Simulation summary

With DD-RSH-CAM, we obtain for an oxygen vacancy defect in alpha-TeO2 (space group P4_12_12, no. 92) (remark: further charges may be stable) a trap level Et − Ev (2+/0) of 2.28 eV and a trap depth Ec − Et (2+/0) of 2.66 eV.
Calculations on S on O's site in alpha-ZnP2O6 (space group C2/c) (site 8f at 0.12 0.07 0.66) with DD-RSH-CAM yield a trap level Et − Ev (4+/2+) of 1.41 eV, a trap depth Ec − Et (4+/2+) of 8.37 eV, a trap level Et − Ev (2+/0) of 3.21 eV and a trap depth Ec − Et (2+/0) of 6.56 eV.
Calculations on Zr on Rh's site in NaRhZrO4 (space group Imma) with r2SCAN with HSE06 band edges yield a trap level Et − Ev (+/0) of 1.95 eV, a trap depth Ec − Et (+/0) of 1.13 eV, a trap level Et − Ev (0/-) of 2.24 eV and a trap depth Ec − Et (0/-) of 0.84 eV.
Calculations on F on O's site in Cu2GaAlO4 (space group P-3m1) (site 2d at 1/3 2/3 0.09) with r2SCAN with HSE06 band edges yield a trap level Et − Ev (+/0) of 2.80 eV and a trap depth Ec − Et (+/0) of 0.09 eV.
With r2SCAN with HSE06 band edges, we obtain for Ge vacancy in SrGa2Ge2O8 (space group P21/c) (site 4e at 0.44 0.7 0.06) (remark: further charges may be stable) a trap level Et − Ev (0/2-) of 3.15 eV, a trap depth Ec − Et (0/2-) of 1.99 eV, a trap level Et − Ev (2-/4-) of 4.01 eV and a trap depth Ec − Et (2-/4-) of 1.13 eV.
Calculations on copper on the zinc site in stannite GaZn2CuSe4 with DD-RSH-CAM yield a trap level Et − Ev (0/-) of 1.15 eV and a trap depth Ec − Et (0/-) of 1.28 eV.
Calculations on nitrogen replacing oxygen in theta-Al2O3 (space group C2/m, no. 12) with HSE06 hybrid DFT yield a trap level Et − Ev (0/-) of 2.65 eV and a trap depth Ec − Et (0/-) of 3.92 eV.
Calculations on N on O's site in Sr3Ta6Si4O26 (space group P-62m) (site 3g at 0.71 0 0.5) with r2SCAN with HSE06 band edges (remark: further charges may be stable) yield a trap level Et − Ev (3+/2+) of 1.42 eV, a trap depth Ec − Et (3+/2+) of 3.29 eV, a trap level Et − Ev (2+/+) of 1.74 eV, a trap depth Ec − Et (2+/+) of 2.97 eV, a trap level Et − Ev (+/-) of 2.05 eV and a trap depth Ec − Et (+/-) of 2.66 eV.
With HSE06 hybrid DFT, we obtain for a complex of nitrogen replacing oxygen and boron replacing silicon in HfSiO4 (space group I4_1/amd, no. 141) (remark: B_Si–N_O(+1) has rearranged away from the named sites) a trap level Et − Ev (3+/+) of 1.71 eV, a trap depth Ec − Et (3+/+) of 5.54 eV, a trap level Et − Ev (+/-) of 2.59 eV and a trap depth Ec − Et (+/-) of 4.65 eV.
With r2SCAN meta-GGA, we obtain for Sb on Al's site in amorphous LaAlO3 (mean over sites) (remark: the same calculation in HSE06 failed its lab check; a learned potential made the glass) a trap level Et − Ev (2+/+) of 1.95 eV, a trap level Et − Ev (+/0) of 1.24 eV, a trap level Et − Ev (0/-) of 3.42 eV and a trap level Et − Ev (2+/0) of 1.60 eV.
Calculations on a complex of zirconium replacing silicon and nitrogen replacing oxygen in quartz (SiO2) (space group P3_221, no. 154) with r2SCAN meta-GGA yield a trap level Et − Ev (2+/+) of 0.71 eV, a trap level Et − Ev (+/0) of 0.78 eV and a trap level Et − Ev (0/-) of 2.72 eV.
With HSE06 hybrid DFT, we obtain for manganese replacing hafnium in ZrHf3O8 (space group P-1, no. 2) (site 2i at 0.22 0.21 0.98) a trap level Et − Ev (+/0) of 0.48 eV, a trap depth Ec − Et (+/0) of 5.03 eV, a trap level Et − Ev (0/-) of 1.74 eV, a trap depth Ec − Et (0/-) of 3.77 eV, a trap level Et − Ev (-/2-) of 2.66 eV and a trap depth Ec − Et (-/2-) of 2.85 eV.
Calculations on F on O's site in B-Ta2O5 (space group C2/c) (site 8f at 0.11 0.45 0.97) with r2SCAN with HSE06 band edges (remark: further charges may be stable) yield a trap level Et − Ev (+/0) of 4.21 eV and a trap depth Ec − Et (+/0) of 0.48 eV.
With r2SCAN+rVV10 with HSE06 band edges, we obtain for a sulfur vacancy defect in r-BS (space group R-3m, no. 166) a trap level Et − Ev (+/0) of 0.37 eV, a trap depth Ec − Et (+/0) of 2.59 eV, a trap level Et − Ev (0/2-) of 1.30 eV and a trap depth Ec − Et (0/2-) of 1.65 eV.
Calculations on interstitial O in MgP2O6 (space group C2/c) with DD-RSH-CAM yield a trap level Et − Ev (2+/+) of 1.14 eV, a trap depth Ec − Et (2+/+) of 9.55 eV, a trap level Et − Ev (+/0) of 3.54 eV, a trap depth Ec − Et (+/0) of 7.15 eV, a trap level Et − Ev (0/2-) of 5.15 eV and a trap depth Ec − Et (0/2-) of 5.54 eV.
With DD-RSH-CAM, we obtain for a sulfur vacancy defect in NbKS2 (space group P6_3/mmc, no. 194) a trap level Et − Ev (0/-) of 1.03 eV and a trap depth Ec − Et (0/-) of 0.34 eV.